DFT results

K2AcBiTe4 in P2/m by r²SCAN → hole mass (harmonic mean over directions) 0.685 m_e
Pd9Cu2Sb in P4/mmm by r²SCAN → mean interband ε2 from 800 to 2500 nm 67
Zr5Pd5Cu2Au8 in P2/c by r²SCAN → volume 16.9 Å³ per atom
L12 Mn3Sb in Pm-3m, (100) face by r²SCAN → surface energy 1.08 J/m²
CaGeO3 wollastonite, Ca self-interstitial, in the growth that favours it most by r²SCAN with HSE06 band edges (remark: further charges may be stable) → formation energy with Fermi level in mid gap 1.00 eV
F8Sc2Sr in C2/m, at 300 K by r²SCAN → lattice thermal conductivity 3.1 W/(m K), isotopically pure lattice thermal conductivity 3.1 W/(m K), lattice thermal conductivity in 100 nm grains 2.8 W/(m K), lattice thermal diffusivity 1.0 mm²/s, isochoric heat capacity 3.02 MJ/(m³ K), heat capacity weighted anharmonic linewidth percent of frequency 4.2
Sn4AsTe2S in P2/m by r²SCAN+rVV10 → unscreened plasma energy of free electrons 4.17 eV, least unscreened plasma energy over polarisations 4.03 eV, lowest plasmon 15.46 eV, plasmonic quality −ε1/ε2 at 633 nm 0.18, sunlight absorbed by an opaque piece 35 %, daylight through a 10 nm film 10 %
Mn2S6Sn in C2/m by HSE → calculated band gap 1.00 eV
Ca2C2H in C2/c by HSE → calculated band gap 0.00 eV
Au2CaP2Sr in P-3m1 by r²SCAN → field gradient Vzz (Sr) -1.07 ×10²¹ V/m², field gradient's asymmetry (Sr) 0.00, quadrupole coupling size (Sr) 7.90 MHz, highest NQR line (Sr) 1.32 MHz, field gradient Vzz (Ca) -0.06 ×10²¹ V/m², field gradient's asymmetry (Ca) 0.00
ordered Cs0.2K0.8F in C2/m by r²SCAN → mean distance from K to its 6 nearest neighbours 2.697 Å
GeHoSn in Cmcm by r²SCAN → volume 23.3 Å³ per atom
Ga4NiRhSr2 in Amm2 by r²SCAN → elastic constant (C44) 21.9 GPa, elastic constant (C55) 28.8 GPa, elastic constant (C66) 55.5 GPa
L12 Ni3Sn in Pm-3m by r²SCAN → vibrational free energy (50 K) 33 meV/atom, vibrational free energy (100 K) 30 meV/atom, vibrational free energy (200 K) 14 meV/atom, vibrational free energy (298 K) -14 meV/atom, vibrational free energy (600 K) -140 meV/atom, vibrational free energy (1000 K) -366 meV/atom
CdIn2GeO6 in R-3 by r²SCAN → elastic Debye temperature 456.4 K
AsAuSe in Cm, at 600 K by r²SCAN+rVV10 (remark: metallic, and in good metals electrons carry most of the heat; the lattice part leaves out scattering by electrons, so may be too high) → lattice thermal conductivity (a) 0.91 W/(m K), lattice thermal conductivity (b) 9.0 W/(m K), lattice thermal conductivity (c) 3.9 W/(m K)